Calculated properties

Formula, Theory, Remark, Valence offset (film less substrate) [eV], Conduction offset (film less substrate) [eV]
"Si(100)/MgGeP₂(001) heterojunction, fit 3", r²SCAN+rVV10 with HSE06 band edges, this method missed its lab check, 0.13, -0.84
PbSe(100)/Ba₂ZrO₄(001) heterojunction, r²SCAN+rVV10 with HSE06 band edges, -, 2.79, -1.51
Ag₃AsS₃(112̄0)/CaMg₂As₂(101̄1) heterojunction, r²SCAN+rVV10 with HSE06 band edges, -, -0.0657, -0.132
"I-42d ZnSnP2(100) on Fd-3m Ge(100), fit 2", HSE06, this method missed its lab check, -0.73, 0.27